Computed values

Within r2SCAN+rVV10, TlCl2 in I4_1/a is found to have an average Tl Bader charge of 1.08 e and an average Cl Bader charge of -0.54 e. Within r2SCAN + SOC, HgAg2GeTe4 in I-4 (remark: The undoped crystal's own electrons and holes change the coefficient by 10 μV/K or more up to 10¹⁹ per cm³ at 300 K, up to 10¹⁹ at 600 K and up to 10²⁰ at 900 K, and the second set's often at heavier doping and lower temperature too. Those values, of which some even have their sign reversed, hang on the gap, and on giving electrons and holes the same relaxation time. r2SCAN usually makes a gap too narrow. HSE06 gives these bands a gap of 0.33 eV) is found to have a 300 K thermoelectric power (TEP) without doping of -67 μV/K, a 600 K thermoelectric power (TEP) without doping of -69 μV/K and a 900 K thermoelectric power (TEP) without doping of -48 μV/K. Within r2SCAN+rVV10, the cubic Ti3AlN (111)/rhombohedral La2GeI2 (0001) interface is found to have a shortest interfacial contact distance of 2.88 Å and an interface dipole potential of 0.28 eV. Within DFT (r2SCAN), In2Ni in Fddd is found to have a volume per atom of 18.3 A^3/atom.